Simulation summary

Calculations on Sc2Ti3IrO12 [P2/c] with r²SCAN+U yield a unit-cell volume of 391.0 Å³, a number of formula units Z of 2 and a volume per atom of 10.86 Å³.